r2SCAN+rVV10 gives non-crystalline Si:H (89 at.% Si and 11 at.% H, mass density 2.263 g cm⁻³) (remark: a learned potential made the glass) a hydrostatic pressure of 2.2 GPa.
r2SCAN+rVV10 predicts that non-crystalline SiC:H (22 at.% Si, 57 at.% C and 21 at.% H, mass density 2.175 g cm⁻³) (remark: a learned potential made the glass) has a hydrostatic pressure of 0.3 GPa.